First-principles data

formula  space group  case  theory  calculated bandgap energy [eV]
Ag2(BF4)F2  Pmc2_1, No. 26  -  r²SCAN  0.00
TiCr2  Fd-3m, No. 227  -  r²SCAN  0.00
Cs2ZnNiF6  R-3m  -  HSE  6.23
CoMnS3  P-1, No. 2  -  HSE  0.43
C12H18N4O  P-1, No. 2  -  HSE  5.78
K2PdS2  Cmc2_1, No. 36  -  HSE  2.30
LiCa4F10  C2/m, No. 12  -  HSE  3.74
Cs2ScBr5  P4/mmm  on the lattice of Cs2ScCl5  HSE12s  4.14
NaRhO(AsO4)  C2/c, No. 15  -  HSE  0.00
calcium metaniobate (CaNb2O6)  C2/m, No. 12  -0.5% biaxial strain in the (001) plane  HSE  5.38
boron antimonide (BSb)  F-43m, No. 216  -  revPBE  0.79
CsRbTcO4  P2_1/m, No. 11  -  HSE  1.83